{"compound": "RbNa₂BiF₆", "space_group": "R3, no. 146", "method": "r2SCAN shifted to the HSE06 gap", "zero-frequency electronic refractive index": 1.52, "ε_inf": 2.32, "refractive index at a wavelength of 589 nm": 1.54, "birefringence Δn at long wavelengths": 0.020, "double refraction for 589 nm light": 0.022, "V-number": 47}
{"compound": "GdLuCu₂O₂S₂", "space_group": "P4mm, no. 99", "method": "r2SCAN shifted to the HSE06 gap", "zero-frequency electronic refractive index": 2.53, "ε_inf": 6.39, "refractive index at a wavelength of 589 nm": 2.68, "birefringence Δn at long wavelengths": 0.098, "double refraction for 589 nm light": 0.137, "lowest photon energy with direct absorption coefficient α_dir ≥ 1 μm⁻¹ [eV]": 2.62}
{"compound": "K₃Ac₂PuS₆", "space_group": "C2/m, no. 12", "method": "r2SCAN+rVV10 shifted to the HSE06 gap", "zero-frequency electronic refractive index": 2.00, "ε_inf": 4.00, "refractive index at a wavelength of 589 nm": 2.06, "birefringence Δn at long wavelengths": 0.111, "double refraction for 589 nm light": 0.130, "V-number": 24}
{"compound": "Tl₄InCl₅", "space_group": "I4, no. 79", "method": "r2SCAN+rVV10 shifted to the HSE06 gap", "zero-frequency electronic refractive index": 2.19, "ε_inf": 4.78, "refractive index at a wavelength of 589 nm": 2.33, "birefringence Δn at long wavelengths": 0.010, "double refraction for 589 nm light": 0.021, "V-number": 9.1}
{"compound": "CsMgNpTe₃", "space_group": "Cmcm, no. 63", "method": "r2SCAN+rVV10 shifted to the HSE06 gap", "zero-frequency electronic refractive index": 2.41, "ε_inf": 5.82, "refractive index at a wavelength of 589 nm": 2.81, "birefringence Δn at long wavelengths": 0.261, "double refraction for 589 nm light": 0.892, "lowest photon energy with direct absorption coefficient α_dir ≥ 1 μm⁻¹ [eV]": 1.91}
{"compound": "Na6BeS4", "space_group": "P63mc", "method": "r2SCAN shifted to the HSE06 gap", "zero-frequency electronic refractive index": 1.92, "ε_inf": 3.67, "refractive index at a wavelength of 589 nm": 1.98, "birefringence Δn at long wavelengths": 0.012, "double refraction for 589 nm light": 0.015, "V-number": 18}
{"compound": "Ba₂NiUO₆", "space_group": "Fm3̄m, no. 225", "method": "r2SCAN+U shifted to the HSE06 gap", "zero-frequency electronic refractive index": 2.11, "ε_inf": 4.44, "refractive index at a wavelength of 589 nm": 2.17, "V-number": 26, "lowest photon energy with direct absorption coefficient α_dir ≥ 1 μm⁻¹ [eV]": 4.10, "theoretical optical absorption onset relative to E_g [eV]": 0.87}
{"compound": "Fr₂AuCl₅", "space_group": "I4mm, no. 107", "method": "r2SCAN+rVV10 shifted to the HSE06 gap", "zero-frequency electronic refractive index": 1.98, "ε_inf": 3.91, "refractive index at a wavelength of 589 nm": 3.53, "birefringence Δn at long wavelengths": 0.296, "double refraction for 589 nm light": 1.096, "lowest photon energy with direct absorption coefficient α_dir ≥ 1 μm⁻¹ [eV]": 2.07}
{"compound": "CuSn(PO₄)₂", "space_group": "P2₁/m, no. 11", "method": "r2SCAN shifted to the HSE06 gap", "zero-frequency electronic refractive index": 1.69, "ε_inf": 2.84, "refractive index at a wavelength of 589 nm": 1.71, "birefringence Δn at long wavelengths": 0.062, "double refraction for 589 nm light": 0.072, "V-number": 46}
{"compound": "Cs2LaTbS4", "space_group": "P2/m", "method": "r2SCAN+rVV10 shifted to the HSE06 gap", "zero-frequency electronic refractive index": 2.16, "ε_inf": 4.67, "refractive index at a wavelength of 589 nm": 2.27, "birefringence Δn at long wavelengths": 0.071, "double refraction for 589 nm light": 0.089, "V-number": 14}
{"compound": "CuCoSnS₄", "space_group": "Imma, no. 74", "method": "r2SCAN shifted to the HSE06 gap", "zero-frequency electronic refractive index": 3.32, "ε_inf": 11.0, "refractive index at a wavelength of 589 nm": 4.06, "birefringence Δn at long wavelengths": 0.020, "double refraction for 589 nm light": 0.392, "lowest photon energy with direct absorption coefficient α_dir ≥ 1 μm⁻¹ [eV]": 1.50}
{"compound": "PrSi2P6", "space_group": "Cmc21", "method": "r2SCAN shifted to the HSE06 gap", "zero-frequency electronic refractive index": 3.30, "ε_inf": 10.9, "refractive index at a wavelength of 589 nm": 3.92, "birefringence Δn at long wavelengths": 0.155, "double refraction for 589 nm light": 0.283, "lowest photon energy with direct absorption coefficient α_dir ≥ 1 μm⁻¹ [eV]": 1.78}